{"compound": "Sc3Ni2Ag", "space_group": "P4/mmm", "method": "r2SCAN", "unit cell volume (6 atoms) [Å³]": 102.1}
{"compound": "Al2CuFe2RhTi2", "space_group": "No. 115", "method": "PBEsol", "unit cell volume (Z = 1) [Å³]": 101.5}